Simulation summary

At the SOGGA level, In2Te in C2/m shows a conventional cell volume of 343.0 Å³ and a number of formula units Z of 4.

According to r²SCAN, In3Al2N2P3 in R3m has a unit cell volume (hexagonal axes) of 578.4 Å³, a number of formula units Z of 3 and a volume per atom of 19.28 Å³.

According to GGA-PBEsol, Bi2MgSnO6 (bismuth magnesium tin oxide) in P4/mmm has a unit cell volume of 125.3 Å³ and a number of formula units Z of 1.

According to r2SCAN-L, B19 TiPt has a unit cell volume of 62.51 Å³, a number of atoms in the cell of 4 and a volume per atom of 15.63 Å³.

According to r²SCAN, BaSrSnO4 (barium strontium tin oxide) in P4/nmm has a unit cell volume of 219.0 Å³ and a number of formula units Z of 2.

According to r²SCAN, Nb2CoNi2Si4 (niobium cobalt nickel silicide) in P3m1 has a cell volume (Z = 1) of 130.4 Å³ and a volume per atom of 14.49 Å³.

According to PBE+D3, Rb2PbO3 (rubidium lead oxide) in Cmcm has a cell volume (Z = 4) of 507.3 Å³.

At the r²SCAN level, Sb2SnTeSe4 in P1 shows a unit-cell volume of 293.4 Å³ and a number of atoms in the cell of 8.

According to SevenNet-l3i5 (machine-learned potential), Zr5SiSn3 in P6_3/mcm has a cell volume (Z = 2) of 386.7 Å³.

According to HSE, PtMn in P4/mmm has a volume of the unit cell of 30.50 Å³ and a number of atoms in the cell of 2.

According to r²SCAN, BeAuAlO3 in R3m has a cell volume (hexagonal axes, Z = 3) of 173.9 Å³ and a volume per atom of 9.660 Å³.

According to revPBE, GaSb (gallium antimonide) has a unit cell volume of 245.2 Å³ and a number of formula units Z of 4.

At the r2SCAN+rVV10 level, PrPd8B (praseodymium palladium boride) in Cmmm shows a cell volume V (Z = 4) of 624.8 Å³.

According to r2SCAN+rVV10, YCu5O4 (yttrium copper oxide) in C2/c has a conventional cell volume (Z = 8) of 1038 Å³.

At the r2SCAN+rVV10 level, perovskite-type LuRh3B shows a volume of the unit cell (Z = 1) of 70.35 Å³.

According to GGA-PBEsol, Zn2GeSiSb3P in P1 has a unit cell volume of 201.5 Å³ and a number of formula units Z of 1.

At the SCAN level, SrZrO2Se in P4/mmm shows a cell volume (5 atoms) of 94.52 Å³.

According to r²SCAN, PbGd8O13 (lead gadolinium oxide) in P2_1/m has a unit cell volume (44 atoms) of 645.9 Å³.

According to LDA, H2HgNCl in Pmma has a volume of the unit cell of 137.9 Å³ and a number of atoms in the cell of 10.

At the GAM level, HfTiGeSi3 in C2 shows a conventional cell volume of 170.0 Å³ and a number of formula units Z of 2.

According to HSE, Sr2SiO4 in I4/mmm has a unit cell volume of 167.9 Å³, a number of formula units Z of 2 and a volume per atom of 11.99 Å³.

At the GGA-PBEsol level, InGaAl2P4 (indium gallium aluminum phosphide) in Cm shows a volume of the conventional unit cell (16 atoms) of 343.8 Å³ and a volume per atom of 21.49 Å³.

According to PET-OMat-S+D3(BJ) (machine-learned potential), C22H24S2 in P-1 (remark: doubtful: it relaxed to a cell whose proportions differ from the given one's by over 8%) has a conventional cell volume of 438.8 Å³ and a number of atoms in the cell of 48.

According to GGA-PBE, Pb3SeTe2 in P-3m1 has a unit cell volume of 201.4 Å³ and a number of formula units Z of 1.